First-principles data

Compound & Space group & Case & Theory & Remark & Result & experimental value \\
\hline
Mn3Si & Fm-3m & Bi substituting for Si, 12.5% Bi & PBEsol+DMFT & doubtful: the result may owe much to the strain of another method's geometry & highest long-lived on-site d-electron moment in the paramagnetic (PM) phase 2.532 Bohr magnetons; maximum instantaneous local moment of a d shell 2.920 Bohr magnetons & - \\
Pb$_{3}$AsO$_{4}$F$_{3}$ & P1 & - & HSE06 & - & calculated band-gap energy 4.98 eV & - \\
CoP2O7 & P21 & - & r²SCAN+U & - & NN P–O separation 1.49 Å; NN Co–O separation 1.93 Å & - \\
ZrFe$_{5}$ & F$\bar{4}$3m & at 5 GPa & r²SCAN+rVV10 & - & net magnetic moment μ 1.94 Bohr magnetons per atom & - \\
Hf$_{5}$TiC$_{5}$ & C2/m & - & r²SCAN & - & DOS at E$_{F}$ with SOC 0.29 per eV per atom; cohesive energy E$_{c}$ including the spin-orbit interaction 7.56 eV atom⁻¹ & - \\
Sr$_{2}$YCu$_{2}$AlO$_{7}$ & Ima2 & - & r²SCAN and HSE06 & - & ε$_{inf}$ 4.00; ionic dielectric constant ε$_{ion}$ 9.73; refractive index 2.00; birefringence 0.203; optical reflectivity at photon energies below E$_{g}$ 0.111; electronic polarizability 19.8 Å³ per formula unit & - \\
Ba$_{2}$CdReO$_{6}$ & Fm$\bar{3}$m & - & r²SCAN & - & formation enthalpy -2.34 eV atom⁻¹ & - \\
TiFe$_{14}$Ge & Cmmm & - & r²SCAN & - & calculated band-gap energy 0.00 eV & - \\
Sc$_{2}$MoC$_{2}$ & C2/c & - & r²SCAN & - & electronic density of states at the Fermi level N(E$_{F}$) 0.48 per eV per atom & - \\
α-CdP$_{2}$ & - & manganese at the phosphorus position (site 2 of 2), 1 in 16 & RS-DDH & - & calculated maximum bandgap in the neighbourhood of the Fermi energy 1.118 eV; calculated HOMO-LUMO gap 1.118 eV; total magnetization of the cell 4 Bohr magnetons; largest single-site spin moment (m$_{max}$) 3.937 Bohr magnetons & undoped CdP2 (phase not stated): band gap 2.02 eV \\
BaB2S4 & Cc & - & r²SCAN & - & energy above the hull (EAH) 0.0 meV/atom; cohesive energy 4.90 eV atom⁻¹; density 3.15 g/cm3 & - \\
ZnInVF$_{6}$ & C2 & - & r²SCAN+U & - & bulk modulus B$_{0}$ 38 GPa & - \\
ordered Mg$_{0.5}$Cd$_{0.5}$Te$_{0.5}$Se$_{0.5}$ & P4/mmm & 3 + 3 superlattice & PBEsol & - & calculated band-gap energy 0.00 eV & - \\
GaAlO$_{3}$ & R32 & magnesium at the gallium position & DD-RSH-CAM & further charges may be stable & emission FWHM at 300 K for electron capture in charge state 0 0.85 eV & - \\
CaCoZnP & P4/nmm & - & r²SCAN & - & NN Co–P separation 2.20 Å; nearest-neighbour spacing d(Zn–Zn) 2.63 Å; NN Ca–P separation 2.96 Å & - \\
Pd$_{3}$Bi$_{2}$Sb & Cmcm & - & r²SCAN & - & imaginary part of the interband dielectric function at 0.5 eV 91; imaginary part of the interband dielectric function at 0.75 eV 64; imaginary part of the interband dielectric function at 1 eV 53; imaginary part of the interband dielectric function at 1.25 eV 39; imaginary part of the interband dielectric function at 1.5 eV 25; imaginary part of the interband dielectric function at 2 eV 13 & - \\
Y$_{2}$TeSe$_{2}$ & Immm & - & r²SCAN+rVV10 & - & shear modulus 24.2 GPa; Young's modulus (Y) 61.2 GPa; Poisson's ratio 0.27; density 4.86 g/cm3; modulus of hydrostatic compression 40.9 GPa; Ranganathan–Ostoja-Starzewski anisotropy index 1.6 & - \\
InSbSe$_{4}$ & P2/m & - & r²SCAN+rVV10 & - & In-site V$_{zz}$ 2.32 ×10²¹ V/m²; asymmetry parameter η of the In EFG tensor 0.27; magnitude of the In quadrupole coupling constant 43.3 MHz; highest nuclear quadrupole resonance frequency of indium 7.17 MHz; Sb-site V$_{zz}$ -3.34 ×10²¹ V/m²; asymmetry parameter η of the Sb EFG tensor 0.08 & - \\
MgHfSn2 & R-3m & - & r²SCAN & - & Mg-site V$_{zz}$ -0.67 ×10²¹ V/m²; asymmetry parameter η of the Mg EFG tensor 0.00; magnitude of the Mg quadrupole coupling constant 3.23 MHz; highest nuclear quadrupole resonance frequency of magnesium 0.969 MHz; Hf-site V$_{zz}$ 9.56 ×10²¹ V/m²; asymmetry parameter η of the Hf EFG tensor 0.00 & - \\
In2TeS & Pmn21 & -1.2% uniaxial strain along [001] & PBEsol & - & cell volume per atom 27.4 Å³/atom & - \\
amorphous C48H27B25 at 2.007 g/cm³ & - & - & r²SCAN+rVV10 & a learned potential made the glass & harmonic c$_{V}$ at 100 K 0.198 J/g·K; harmonic c$_{V}$ at 150 K 0.395 J/g·K; harmonic c$_{V}$ at 200 K 0.608 J/g·K; harmonic c$_{V}$ at 250 K 0.823 J/g·K; harmonic c$_{V}$ at 300 K 1.03 J/g·K; harmonic c$_{V}$ at 400 K 1.39 J/g·K & - \\
La$_{2}$Sc$_{4}$Sn$_{3}$O$_{2}$ & I4/mmm & - & r²SCAN & - & total spin mag. moment incl. SO coupling 1.75 μB per formula unit & - \\
ordered KBr$_{0.8}$I$_{0.2}$ & C2/m & - & SCAN & - & average electron effective mass 0.38 m_0 & - \\
La$_{3}$GaO$_{6}$ & Cmc2$_{1}$ & antisite lanthanum on the gallium sublattice & r²SCAN with HSE06 band edges & - & zero-phonon line for hole capture in charge state -2 4.04 eV; relaxation energy for hole capture in charge state -2 1.21 eV; mean phonon energy ħω for hole capture at q = -2 48 meV; HR factor S, lower limit (h⁺ capture, charge state -2) 25.2; classical NMP hole-capture barrier (initial charge state -2) 1.66 eV; emission maximum assuming radiative hole capture by a center of charge -2 2.83 eV & - \\
Li$_{3}$Ac$_{2}$InPb$_{4}$ & P$\bar{4}$m2 & - & r²SCAN & - & formation enthalpy -0.59 eV atom⁻¹ & - \\
Y$_{4}$SnC$_{2}$S & P$\bar{6}$m2 & - & r²SCAN & - & daylight transmission at 10 nm thickness 45 %; width of the hyperbolic region 0.53 eV; absorptive part ε$_{2}$ of the interband dielectric function averaged from 800 to 2500 nm 6.9 & - \\
α-quartz GeO$_{2}$ & - & hydrogen in an interstitial position complexed with nitrogen at the oxygen position & r²SCAN & - & E$_{b}$ for $\mathrm{N_{O}}^{•}$ + $\mathrm{H_{i}}^{•}$ ⇌ ($\mathrm{N_{O}}$-$\mathrm{H_{i}}$)$^{••}$ (positive if bound) -0.78 eV; E$_{b}$ for $\mathrm{N_{O}}^{×}$ + $\mathrm{H_{i}}^{•}$ ⇌ ($\mathrm{N_{O}}$-$\mathrm{H_{i}}$)$^{•}$ (positive if bound) 0.72 eV; E$_{b}$ for $\mathrm{N_{O}}$′ + $\mathrm{H_{i}}^{•}$ ⇌ ($\mathrm{N_{O}}$-$\mathrm{H_{i}}$)$^{×}$ (positive if bound) 2.72 eV & - \\
Sc$_{2}$ZnAl$_{2}$ & P4/mbm & - & r²SCAN & - & intensity reflection coefficient at 450 nm 57 %; intensity reflection coefficient at 550 nm 54 %; intensity reflection coefficient at 633 nm 55 %; intensity reflection coefficient at 650 nm 55 % & - \\
Rb$_{2}$KAuO$_{2}$ & Pnnm & - & r²SCAN+rVV10 shifted to the HSE06 gap & - & long-wavelength refractive index 1.86; ε$_{inf}$ 3.45; index of refraction at 589 nm 1.92; zero-frequency electronic birefringence Δn(0) 0.064; double refraction for 589 nm light 0.076; Abbe number V$_{d}$ 17 & - \\
Y$_{2}$Ni$_{3}$RuSi$_{4}$ & P$\bar{4}$m2 & - & r²SCAN & - & resistivity × MFP, worst axis 56.0 ×10⁻¹⁶ Ω m² & - \\
AuCuBr$_{6}$ & P3 & - & r²SCAN & - & density 5.698 g/cm3; mean nearest-neighbor separation 2.542 Å; length of lattice vector a 6.582 Å; cell parameter along the c axis 17.24 Å & - \\
amorphous Sn53Ga25In22 oxide & - & - & r²SCAN+rVV10 & a learned potential made the glass; this method failed its lab check; its conductivities tend to be low & Allen-Feldman thermal conductivity at 600 K 0.945 W/m·K & - \\